Calculated properties

[DFT-LDA] IrNiSn4 [P4/mmm]: heat of formation = -0.2 eV per atom
[r2SCAN meta-GGA] Gd3 O7 Ru1 [Cmc2_1], calculated at 300 K: median group velocity of heat-carrying phonons along the direction of highest thermal conductivity = 2.6 km s⁻¹, median phonon lifetime (heat-carrying modes, κ_max direction) = 4.2 ps
[r2SCAN meta-GGA] Cs1 Er1 Mg1 Te3 [Cmcm], elements: metals: minimum anti-site pair energy = 1.32 eV
[r2SCAN meta-GGA] Ag4 Mg5 [P6_3/mcm]: CIE L* = 92, CIE 1976 a* coordinate = 0.00, yellowness (b*) = 2, C*ab = 2
[r2SCAN+SOC] Al3 B4 O12 Tm1 [R32], electrons as charge carriers: peak τ-scaled power factor σS²/τ at 300 K = 13 ×10¹⁰ W/(m K² s), peak τ-scaled power factor σS²/τ at 600 K = 17 ×10¹⁰ W/(m K² s), peak τ-scaled power factor σS²/τ at 900 K = 16 ×10¹⁰ W/(m K² s)
[the RPA on formation and cohesion (on r2SCAN's orbitals)] C1 N2 Sc1 Ti2 [Immm]: E_coh (RPA) = 6.50 eV per atom
[r2SCAN meta-GGA] Au1 In2 Sc1 [I4/mmm]: reflectance at 450 nm = 58 %, reflectance at 550 nm = 65 %, reflectance at 633 nm = 69 %, reflectance at 650 nm = 69 %
[r2SCAN with HSE06 band edges] triclinic Mg2B2O5, Al_Mg, most favourable growth environment for this defect, position 2i, (x, y, z) = (0.23, 0.21, 0.35): defect formation energy at the valence band maximum (q = +1) = -3.50 eV
[r2SCAN meta-GGA] MgSnTeO6 [P42nm]: magnetic moment = 0.0 μ_B/atom
[r2SCAN meta-GGA] F6 K1 Nb1 [P4_2/mcm]: G-modulus = 3.7 GPa, E = 10.6 GPa, Poisson coefficient = 0.42, mass density = 3.05 g/cm3, inverse volume compressibility = 21.8 GPa, elastic anisotropy (universal index) = 5.2
[r2SCAN meta-GGA] Cu9 Si4 Sr1 [I4/mcm]: elastic stiffness constant C11 = 227 GPa, elastic stiffness constant C12 = 107 GPa, elastic stiffness constant C13 = 72.9 GPa, elastic stiffness constant C33 = 262 GPa, elastic stiffness constant C44 = 77.0 GPa, elastic stiffness constant C66 = 83.7 GPa
[HSE06 hybrid DFT] Li2 Mn1 O8 Ra1 V2 [P-3]: computed Eg = 3.8 eV
[HSE06+SOC] RuPS [P21/c]: undoped Seebeck coefficient at 600 K in the density-of-states scattering model = 470 μV K⁻¹, undoped Seebeck coefficient at 900 K in the density-of-states scattering model = 303 μV K⁻¹
[r2SCAN meta-GGA] Hf1 Rh1 Si2 [Pnma]: 5d orbital population per Hf atom (occupied states) = 3.2, mean energy of the filled hafnium 5d states measured from the Fermi level = -3.54 eV, 4d orbital population per Rh atom (occupied states) = 8.4, mean energy of the filled rhodium 4d states measured from the Fermi level = -4.17 eV, 3p orbital population per Si atom (occupied states) = 2.8, mean energy of the filled silicon 3p states measured from the Fermi level = -5.01 eV
[HSE06 hybrid DFT] glassy La18.18Si18.18O63.64, H_i (remark: this method failed its lab check; a learned potential made the glass): σ of ε(+1/0) − E_VBM over sites = 0.43 eV, σ of ε(0/-1) − E_VBM over sites = 0.42 eV, σ of ε(+1/-1) − E_VBM over sites = 0.25 eV
[r2SCAN+rVV10] Mg1 Rb2 Te6 U2 [C2/m]: Mg quadrupolar coupling constant CQ (absolute value) = 0.736 MHz, maximum magnesium nuclear quadrupole resonance (NQR) frequency = 0.197 MHz
[r2SCAN+rVV10] Cs2ReO3Cl3 [Pnma], (001) surface, ending in CsOCl2 over Cs, from the bulk band edges: surface ionization potential (IP) = 6.2 eV
[r2SCAN+rVV10] Ga1 Sc5 Te4 [I4/m]: G-modulus = 41 GPa, E = 102 GPa
[HSE06 hybrid DFT] Ag2RhAu [Cmmm]: near-Fermi-level density of states (DOS, window half-width ≈ 0.4 eV) = 0.339 states/eV per atom, degree of spin polarisation around EF = -33.39 %, maximum site-projected spin moment = 1.324 μ_B
[r2SCAN+rVV10 shifted to the HSE06 gap] In1 K1 Se2 [C2/c]: RI (long-wavelength limit) = 2.22, high-frequency dielectric constant ε∞ = 4.94, real refractive index (589 nm) = 2.38, optical anisotropy Δn in the long-wavelength limit = 0.042, Δn at 589 nm = 0.077, direct absorption onset at α = 1 μm⁻¹ = 2.58 eV
[PBEsol+DMFT] Al3 Fe1 Ti2 [R-3m]: largest paramagnetic-state d-shell local moment at long times = 0.763 μ_B, largest instantaneous d-shell magnetic moment = 1.872 μ_B, quasiparticle mass enhancement = 1.472
[HSE06+SOC] SrBi2Ta2O9 [Cmc21], holes: S (600 K, doping 1e+18 cm⁻³) = 808 μV K⁻¹, S (600 K, doping 1e+19 cm⁻³) = 610 μV K⁻¹, S (600 K, doping 1e+20 cm⁻³) = 412 μV K⁻¹, S (600 K, doping 1e+21 cm⁻³) = 217 μV K⁻¹
[r2SCAN meta-GGA] Mg2 Rh1 Zn6 [P4_2/mnm]: plasma energy ħω_p = 5.91 eV, RMS Fermi velocity = 8.81 ×10⁵ m/s, ρλ = 13.0 ×10⁻¹⁶ Ω m², smallest intraband plasma frequency = 5.62 eV, largest principal plasma frequency = 6.45 eV, ρλ product along the best axis = 11.3 ×10⁻¹⁶ Ω m²
[DFT (PBEsol)] Hf1 Y4 Zn6 Zr1 [C2/m]: bulk modulus = 80 GPa
[r2SCAN+rVV10] C5H5NO5S [P212121]: me* = 7.80 m_e
[r2SCAN meta-GGA] Ag1 Cu3 Ge4 Y2 [P-4m2]: unscreened Drude plasma energy = 4.52 eV, minimum unscreened plasma energy over polarizations = 4.08 eV, first (lowest) plasmon energy = 15.04 eV, −Re(ε)/Im(ε) at a wavelength of 633 nm = 0.08, solar absorptance of an opaque sample = 41 %, visible light transmittance of a 10 nm film = 25 %
[r2SCAN+rVV10] glassy 40.8B2O3–25.4GeO2–25.4SiO2–8.5ZnO (mol%) (remark: a learned potential made the glass; the cells have voids): specific heat capacity in the harmonic approximation at 100 K = 0.286 kJ/(kg K), specific heat capacity in the harmonic approximation at 150 K = 0.411 kJ/(kg K), specific heat capacity in the harmonic approximation at 200 K = 0.518 kJ/(kg K), specific heat capacity in the harmonic approximation at 250 K = 0.611 kJ/(kg K), specific heat capacity in the harmonic approximation at 300 K = 0.692 kJ/(kg K), specific heat capacity in the harmonic approximation at 400 K = 0.820 kJ/(kg K)
[r2SCAN+SOC] Cu1 Ga1 Se1 Te1 [I2_12_12_1], electrons as charge carriers (remark: The undoped crystal's own electrons and holes change the coefficient by 10 μV/K or more up to 10¹⁸ per cm³ at 900 K, and the second set's often at heavier doping and lower temperature too. Those values hang on the gap, and on giving electrons and holes the same relaxation time. r2SCAN usually makes a gap too narrow. HSE06 gives these bands a gap of 1.09 eV): S (600 K, doping 1e+18 cm⁻³) = -280 μV K⁻¹, S (600 K, doping 1e+19 cm⁻³) = -137 μV K⁻¹, S (600 K, doping 1e+20 cm⁻³) = -98 μV K⁻¹
[r2SCAN+rVV10] C4H6N2O7SSr [P-1]: effective density of states for holes at T = 300 K = 2.8e+20 per cm³, E(VB) − E(VB−1) = 0.19 eV
[r2SCAN+U shifted to the HSE06 gap] Ba2 O4 U1 [Pbam]: RI (long-wavelength limit) = 2.04, high-frequency dielectric constant ε∞ = 4.15, real refractive index (589 nm) = 2.13, optical anisotropy Δn in the long-wavelength limit = 0.101, Δn at 589 nm = 0.134, direct absorption onset at α = 1 μm⁻¹ = 1.87 eV
[r2SCAN+U] Mg2FeTeO6 [P1], at 300 K: frequency at which the normalised accumulated lattice thermal conductivity for 100 nm crystallites reaches 50% = 96 cm^-1, frequency at which the normalised accumulated lattice thermal conductivity for 100 nm crystallites reaches 90% = 196 cm^-1
[r2SCAN meta-GGA] Cu1 Ga4 Ir3 La2 [P-4m2] (remark: metallic, and in good metals electrons carry most of the heat): ratio of bulk modulus to shear modulus = 7.44, longitudinal elastic wave velocity (vl) = 3.82 km s⁻¹, transverse elastic wave velocity vt = 1.29 km s⁻¹, average speed of sound = 1.46 km s⁻¹, ΘD = 164 K, minimum phonon thermal conductivity = 0.50 W m-1 K-1